Simulation summary

Compound  Space group  System  Theory  Density of states N(E) averaged over approximately E_F ± 0.4 eV [states/eV per atom]
cubic Pd₃In  Pm3̄m, No. 221  -  MS2  0.758
cubic Ca₆Ag₁₆N  Im3̄m, No. 229  Agᵢ⁰, 46-atom simulation cell  MGGAC  0.356